## monoclinic C$_{5}$NCl$_{5}$ in Pc
r²SCAN+rVV10 results
elastic constant C$_{46}$: -1.5 GPa

## tetragonal AgGeBO$_{4}$ in I-4
r2SCAN meta-GGA results
elastic constant C$_{16}$: -1.0 GPa

## Cr4GeSe8 in R-3m
r2SCAN meta-GGA results
elastic constant C$_{11}$: 95.8 GPa
elastic constant C$_{12}$: 28.6 GPa
elastic constant C$_{13}$: 29.2 GPa
elastic constant C$_{33}$: 48.3 GPa
elastic constant C$_{44}$: 25.6 GPa
elastic constant C$_{14}$: -7.2 GPa

## K(H2SO4)(HSO4) in P21/c
r2SCAN meta-GGA results
elastic constant C$_{44}$: 10.5 GPa
elastic constant C$_{55}$: 9.3 GPa
elastic constant C$_{66}$: 10.5 GPa
elastic constant C$_{15}$: -1.2 GPa
elastic constant C$_{25}$: 0.0 GPa
elastic constant C$_{35}$: 1.7 GPa

## Co2CuGe2 in Pmma
r2SCAN meta-GGA results
elastic constant C$_{44}$: 87.5 GPa
elastic constant C$_{55}$: 71.1 GPa
elastic constant C$_{66}$: 99.2 GPa

## monoclinic Ba$_{7}$Fe$_{7}$F$_{34}$ (barium iron fluoride) in C2/m
r²SCAN+U results
elastic constant C$_{46}$: -0.5 GPa

## RbCeNiS3 in Cmcm
r²SCAN+rVV10 results
elastic constant C$_{11}$: 99.0 GPa
elastic constant C$_{12}$: 20.3 GPa
elastic constant C$_{13}$: 9.5 GPa
elastic constant C$_{22}$: 37.5 GPa
elastic constant C$_{23}$: 17.3 GPa
elastic constant C$_{33}$: 118 GPa

## triclinic strontium diselenite in P-1
r2SCAN meta-GGA results
elastic constant C$_{44}$: 18.6 GPa
elastic constant C$_{55}$: 13.8 GPa
elastic constant C$_{66}$: 20.4 GPa
elastic constant C$_{14}$: 0.4 GPa
elastic constant C$_{15}$: -4.5 GPa
elastic constant C$_{16}$: -0.5 GPa

## monoclinic ScCo$_{3}$P$_{2}$ (scandium cobalt phosphide) in C2/m
r2SCAN meta-GGA results
elastic constant C$_{44}$: 135 GPa
elastic constant C$_{55}$: 117 GPa
elastic constant C$_{66}$: 132 GPa
elastic constant C$_{15}$: 12.7 GPa
elastic constant C$_{25}$: -7.2 GPa
elastic constant C$_{35}$: -12.5 GPa

## Na3CuSnSe4 in P21/c
r²SCAN+rVV10 results
elastic constant C$_{44}$: 14.1 GPa
elastic constant C$_{55}$: 13.5 GPa
elastic constant C$_{66}$: 13.6 GPa
elastic constant C$_{15}$: 4.5 GPa
elastic constant C$_{25}$: -0.6 GPa
elastic constant C$_{35}$: 1.8 GPa

## tetragonal Y$_{11}$In$_{6}$Si$_{4}$ (yttrium indium silicide) in I4/mmm
r2SCAN meta-GGA results
elastic constant C$_{11}$: 135 GPa
elastic constant C$_{12}$: 45.1 GPa
elastic constant C$_{13}$: 36.6 GPa
elastic constant C$_{33}$: 124 GPa
elastic constant C$_{44}$: 40.7 GPa
elastic constant C$_{66}$: 50.8 GPa

## tetragonal Sc-Rh-Zn-Al compound Sc$_{2}$Rh$_{4}$ZnAl in P4/mmm
r2SCAN meta-GGA results
elastic constant C$_{11}$: 279 GPa
elastic constant C$_{12}$: 120 GPa
elastic constant C$_{13}$: 123 GPa
elastic constant C$_{33}$: 274 GPa
elastic constant C$_{44}$: 80.6 GPa
elastic constant C$_{66}$: 78.4 GPa

## tetragonal Mg-Hf-Ga compound MgHf$_{2}$Ga$_{2}$ in P4/mbm
r2SCAN meta-GGA results
elastic constant C$_{11}$: 187 GPa
elastic constant C$_{12}$: 51.0 GPa
elastic constant C$_{13}$: 95.8 GPa
elastic constant C$_{33}$: 147 GPa
elastic constant C$_{44}$: 113 GPa
elastic constant C$_{66}$: 97.0 GPa

## Tl3OCl in P63/mmc
r²SCAN+rVV10 results
elastic constant C$_{11}$: 47.9 GPa
elastic constant C$_{12}$: 32.8 GPa
elastic constant C$_{13}$: 14.8 GPa
elastic constant C$_{33}$: 57.3 GPa
elastic constant C$_{44}$: 4.4 GPa

## monoclinic La$_{6}$As$_{2}$P$_{3}$Te in C2/m
r²SCAN+rVV10 results
elastic constant C$_{46}$: -9.8 GPa

## InAl2N3 in Cmc21
r2SCAN meta-GGA results
elastic constant C$_{44}$: 95.9 GPa
elastic constant C$_{55}$: 94.1 GPa
elastic constant C$_{66}$: 103 GPa

## monoclinic CaB$_{5}$O$_{8}$(OH)·H$_{2}$O in P2$_{1}$/c
r²SCAN+rVV10 results
elastic constant C$_{46}$: 9.8 GPa

## orthorhombic Ba-Zn-Ga compound Ba$_{2}$ZnGa$_{2}$ in Immm
r2SCAN meta-GGA results
elastic constant C$_{11}$: 97.1 GPa
elastic constant C$_{12}$: 14.4 GPa
elastic constant C$_{13}$: 3.9 GPa
elastic constant C$_{22}$: 56.9 GPa
elastic constant C$_{23}$: 15.9 GPa
elastic constant C$_{33}$: 67.9 GPa

## orthorhombic LiNb$_{4}$O$_{6}$ (lithium niobium oxide) in Pmmm
r2SCAN meta-GGA results
elastic constant C$_{44}$: 86.5 GPa
elastic constant C$_{55}$: 34.8 GPa
elastic constant C$_{66}$: 96.7 GPa

## tetragonal Ti-W compound TiW$_{8}$ in I4/mmm
r2SCAN meta-GGA results
elastic constant C$_{11}$: 505 GPa
elastic constant C$_{12}$: 189 GPa
elastic constant C$_{13}$: 184 GPa
elastic constant C$_{33}$: 519 GPa
elastic constant C$_{44}$: 134 GPa
elastic constant C$_{66}$: 134 GPa

## triclinic C$_{18}$H$_{20}$N$_{4}$ in P-1
r²SCAN+rVV10 results
elastic constant C$_{24}$: -0.7 GPa
elastic constant C$_{25}$: -0.7 GPa
elastic constant C$_{26}$: 0.7 GPa
elastic constant C$_{34}$: -2.6 GPa
elastic constant C$_{35}$: 9.0 GPa
elastic constant C$_{36}$: -4.6 GPa

## Ba6Sb2PN in P21/c
r²SCAN+rVV10 results
elastic constant C$_{11}$: 43.6 GPa
elastic constant C$_{12}$: 28.6 GPa
elastic constant C$_{13}$: 27.5 GPa
elastic constant C$_{22}$: 49.7 GPa
elastic constant C$_{23}$: 21.9 GPa
elastic constant C$_{33}$: 59.3 GPa

## MnHP2O7 in P21/c
r²SCAN+U results
elastic constant C$_{46}$: -0.3 GPa

## tetragonal strontium tetrachloroaluminate in I4$_{1}$/acd
r²SCAN+rVV10 results
elastic constant C$_{11}$: 14.7 GPa
elastic constant C$_{12}$: 14.6 GPa
elastic constant C$_{13}$: 11.1 GPa
elastic constant C$_{33}$: 25.4 GPa
elastic constant C$_{44}$: 4.3 GPa
elastic constant C$_{66}$: 6.9 GPa

## monoclinic Zr-Pd-Zn compound Zr$_{3}$Pd$_{4}$Zn$_{2}$ in C2/m
r2SCAN meta-GGA results
remark: elastically unstable
elastic constant C$_{46}$: -6.1 GPa

## LaNiTeO6 in C2
r²SCAN+U and HSE06 results
elastic constant C$_{44}$: 58.1 GPa
elastic constant C$_{55}$: 60.9 GPa
elastic constant C$_{66}$: 54.4 GPa
elastic constant C$_{15}$: 20.8 GPa
elastic constant C$_{25}$: -30.9 GPa
elastic constant C$_{35}$: -2.3 GPa

## tetragonal Hf-V-Ru compound HfV$_{4}$Ru$_{5}$ in P4/mmm
r2SCAN meta-GGA results
elastic constant C$_{11}$: 402 GPa
elastic constant C$_{12}$: 148 GPa
elastic constant C$_{13}$: 181 GPa
elastic constant C$_{33}$: 322 GPa
elastic constant C$_{44}$: 76.5 GPa
elastic constant C$_{66}$: 82.9 GPa

## PrMo6S8 in R-3
r2SCAN meta-GGA results
elastic constant C$_{15}$: 1.0 GPa

## monoclinic C$_{8}$H$_{7}$NO$_{3}$S in P2$_{1}$/m
r²SCAN+rVV10 results
elastic constant C$_{44}$: 4.3 GPa
elastic constant C$_{55}$: 3.3 GPa
elastic constant C$_{66}$: 4.6 GPa
elastic constant C$_{15}$: 1.2 GPa
elastic constant C$_{25}$: 0.1 GPa
elastic constant C$_{35}$: 1.6 GPa

## monoclinic chromium(II) iodide in C2/m
r²SCAN+U+rVV10 results
elastic constant C$_{46}$: -0.7 GPa

## tetragonal Hf-Ga compound Hf$_{2}$Ga in I4/mcm
r2SCAN meta-GGA results
elastic constant C$_{11}$: 191 GPa
elastic constant C$_{12}$: 82.5 GPa
elastic constant C$_{13}$: 91.5 GPa
elastic constant C$_{33}$: 214 GPa
elastic constant C$_{44}$: 95.8 GPa
elastic constant C$_{66}$: 64.7 GPa

## monoclinic K$_{2}$ThSnTe$_{4}$ (potassium thorium tin telluride) in P2/m
r²SCAN+rVV10 results
elastic constant C$_{11}$: 60.1 GPa
elastic constant C$_{12}$: 16.4 GPa
elastic constant C$_{13}$: 20.2 GPa
elastic constant C$_{22}$: 57.8 GPa
elastic constant C$_{23}$: 18.9 GPa
elastic constant C$_{33}$: 39.6 GPa